DFT results

Calculations on BaSr(CO$_3$)$_2$ (C2/c) with DFT (r2SCAN) yield a shear modulus of 25.1 GPa, a Young's modulus of 66.2 GPa, a Poisson ratio of 0.32, a density of 3.94 g/cm³, a hydrostatic bulk modulus of 59.8 GPa and a universal anisotropy index of 1.2.
With DFT (r2SCAN), we obtain for La$_2$IrAu$_3$Al$_4$ (P-4m2) a shear modulus of 37.0 GPa, a Young's modulus of 99.9 GPa, a Poisson ratio of 0.35, a density of 9.59 g/cm³, a hydrostatic bulk modulus of 110 GPa and a universal anisotropy index of 1.1.
Calculations on Sc$_7$Sn$_3$ (Immm) with DFT (r2SCAN) yield a shear modulus of 36.7 GPa, a Young's modulus of 94.2 GPa, a Poisson ratio of 0.28, a density of 4.87 g/cm³, a hydrostatic bulk modulus of 72.6 GPa and a universal anisotropy index of 1.0.
With r2SCAN+rVV10, we obtain for Bi2MnSe4 (C2/m) a shear modulus of 20.7 GPa, a Young's modulus of 54.5 GPa, a Poisson ratio of 0.31, a density of 7.00 g/cm³, a hydrostatic bulk modulus of 48.3 GPa and a universal anisotropy index of 1.4.
With DFT (r2SCAN), we obtain for WMoCo$_2$P$_4$ (P-6m2) a shear modulus of 135 GPa, a Young's modulus of 337 GPa, a Poisson ratio of 0.25, a density of 8.29 g/cm³, a hydrostatic bulk modulus of 224 GPa and a universal anisotropy index of 0.19.
With DFT (r2SCAN), we obtain for Pt$_5$Cu$_2$Si (Pbam) a shear modulus of 56 GPa and a Young's modulus of 157 GPa.
Calculations on Cu3TaTe3S (R3m) with r2SCAN+rVV10 yield a shear modulus of 26 GPa and a Young's modulus of 65 GPa.
Calculations on La$_2$Mo$_2$N$_5$ (P4/mmm) with DFT (r2SCAN) yield a shear modulus of 104 GPa, a Young's modulus of 266 GPa, a Poisson ratio of 0.28, a density of 7.34 g/cm³, a hydrostatic bulk modulus of 194 GPa and a universal anisotropy index of 0.53.
Calculations on Zr2AlGe3 (Amm2) with DFT (r2SCAN) yield a shear modulus of 82.7 GPa, a Young's modulus of 200 GPa, a Poisson ratio of 0.21, a density of 6.52 g/cm³, a hydrostatic bulk modulus of 114 GPa and a universal anisotropy index of 0.34.
With DFT (r2SCAN), we obtain for Mg$_4$Pt$_2$AgAu (R-3m) a shear modulus of 34.2 GPa, a Young's modulus of 92.5 GPa, a Poisson ratio of 0.35, a density of 9.97 g/cm³, a hydrostatic bulk modulus of 106 GPa and a universal anisotropy index of 4.5.
Calculations on BaCa$_2$Al (P4mm) with DFT (r2SCAN) yield a shear modulus of 11.6 GPa, a Young's modulus of 29.1 GPa, a Poisson ratio of 0.26, a density of 2.60 g/cm³, a hydrostatic bulk modulus of 19.8 GPa and a universal anisotropy index of 1.8.
With r2SCAN+rVV10, we obtain for Ba2SnSbO6 (R3m) a shear modulus of 81 GPa and a Young's modulus of 204 GPa.
Calculations on Ga$_7$AlP$_8$ (F-43m) with DFT (r2SCAN) yield a shear modulus of 56.9 GPa, a Young's modulus of 140 GPa, a Poisson ratio of 0.23, a density of 3.90 g/cm³, a hydrostatic bulk modulus of 88.0 GPa and a universal anisotropy index of 0.42.
Calculations on SrY$_3$V$_4$O$_{16}$ (P-4m2) with DFT (r2SCAN) yield a shear modulus of 37.8 GPa, a Young's modulus of 103 GPa, a Poisson ratio of 0.36, a density of 4.08 g/cm³, a hydrostatic bulk modulus of 119 GPa and a universal anisotropy index of 4.9.
With DFT (r2SCAN), we obtain for Ca$_3$Cu$_2$Zn$_7$ (R-3m) a shear modulus of 32.0 GPa, a Young's modulus of 82.7 GPa, a Poisson ratio of 0.29, a density of 5.49 g/cm³, a hydrostatic bulk modulus of 65.8 GPa and a universal anisotropy index of 0.10.
With DFT (r2SCAN), we obtain for Sc4AsS3 (I4/mmm) a shear modulus of 61.4 GPa and a Young's modulus of 153 GPa.
With DFT (r2SCAN), we obtain for In6Ge2IrO8 (Fm-3m) a shear modulus of 43.9 GPa, a Young's modulus of 118 GPa, a Poisson ratio of 0.34, a density of 7.39 g/cm³, a hydrostatic bulk modulus of 123 GPa and a universal anisotropy index of 0.00.
Calculations on Cu2C4N2H3SCl (P-1) with r2SCAN+rVV10 yield a shear modulus of 8.7 GPa, a Young's modulus of 23.2 GPa, a Poisson ratio of 0.33, a density of 2.98 g/cm³, a hydrostatic bulk modulus of 17.6 GPa and a universal anisotropy index of 7.8.
With r2SCAN+rVV10, we obtain for Ac$_3$SnSe$_2$ (C2/c) a shear modulus of 32 GPa and a Young's modulus of 80 GPa.
Calculations on ZnAlP2N5 (Cm, No. 8) with DFT (r2SCAN) yield a shear modulus of 94 GPa and a Young's modulus of 232 GPa.
Calculations on Al2Zr3P8O24F10 (P-1) with r2SCAN+rVV10 yield a shear modulus of 22 GPa and a Young's modulus of 50 GPa.
Calculations on NdBO$_3$ (Pnma) with DFT (r2SCAN) yield a shear modulus of 58 GPa and a Young's modulus of 151 GPa.
With r2SCAN+rVV10, we obtain for BaSb$_2$S$_4$ (Cmcm) a shear modulus of 25.5 GPa, a Young's modulus of 67.1 GPa, a Poisson ratio of 0.32, a density of 4.70 g/cm³, a hydrostatic bulk modulus of 61.0 GPa and a universal anisotropy index of 1.1.
Calculations on TiB$_4$ (Immm) with DFT (PBEsol) yield a shear modulus of 197 GPa and a Young's modulus of 461 GPa.